## GdHTe [P$\bar{6}$m2, no. 187]
r2SCAN results
electric field gradient V$_{zz}$ at Gd: 4.73 ×10²¹ V/m²
Gd-site field-gradient asymmetry parameter: 0.00
magnitude of e²qQ/h at the Gd site: 145 MHz
maximum gadolinium nuclear quadrupole resonance (NQR) frequency: 72.6 MHz
electric field gradient V$_{zz}$ at H: -0.36 ×10²¹ V/m²
H-site field-gradient asymmetry parameter: 0.00